DFT results

compound & symmetry & experiment & method & bulk modulus K [GPa] \\
\hline
monoclinic InAg$_{3}$Ba$_{2}$ & Cm, No. 8 & - & r²SCAN & 34 \\
rock-salt silver chloride & - & bulk modulus = 44.03 GPa & optB88-vdW & 49 \\
Co2P & Pnma & - & r²SCAN & 205 \\
trigonal ordered Rb$_{1.5}$Na$_{0.5}$MoO$_{4}$ & P-3m1, No. 164 & - & r²SCAN & 29 \\